Computed values

crystal  space group  system  method  result
GeAsSe(001) (Pnna)/TaON(100) (P21/c) junction  -  -  r2SCAN+rVV10  work of separation 0.30 J/m²; shortest distance across 3.04 Å; interface dipole -0.47 eV
MnPdIrO6  P-31c  -  r2SCAN+U  elastic constant (C11) 255 GPa; elastic constant (C12) 92.5 GPa; elastic constant (C13) 61.0 GPa; elastic constant (C33) 119 GPa; elastic constant (C44) 55.6 GPa; elastic constant (C15) -28.5 GPa
orthorhombic Co2InZr6  Immm  -  r2SCAN meta-GGA  electrons per atom (filled shells, In 5p) 2.6; band centre from the Fermi level (filled shells, In 5p) -2.35 eV
orthorhombic FrI4Tl3  Cmmm  neutral point defect Tl_I (next to 1 Fr and 5 Tl), cell size N_atoms = 32  r2SCAN meta-GGA  mean outward shift of the defect site's first shell of neighbours -0.045 Å; largest shift of a host atom 0.262 Å
monoclinic CaTe4Y2  P2/m  -  r2SCAN+rVV10 shifted to the HSE06 gap  calculated onset above band gap 1.24 eV; onset of direct absorption at 10 per μm 2.61 eV; direct absorption at 589 nm 0.087 per μm; efficiency of an ideal solar cell 0.5 μm thick by direct absorption 6.7 %
rhombohedral Mg2PaS6Sc  R3  -  r2SCAN shifted to the HSE06 gap  onset of direct absorption at 1 per μm 3.12 eV; calculated onset above band gap 0.08 eV; onset of direct absorption at 10 per μm 3.37 eV; direct absorption at 589 nm 0.00 per μm; efficiency of an ideal solar cell 0.5 μm thick by direct absorption 3.1 %
rhombohedral Ag4Ca2MgSr  R-3m  -  r2SCAN meta-GGA  states at the Fermi level 0.56 per eV per atom
rhombohedral NiPt  R-3m  in the CuNi lattice  HSE06 hybrid DFT  lowest optical phonon at the zone centre (negative if imaginary) 160.3 cm⁻¹